| Compound | Symmetry | Theory | Result |
|---|---|---|---|
| KPuMo2O8 | P-3m1 | r2SCAN+U | V/N 19.4 Å^3/atom |
| Y4HfIr5 | P4/mmm | r²SCAN | resistivity–mean free path product along the worst axis 25.9 ×10⁻¹⁶ Ω m² |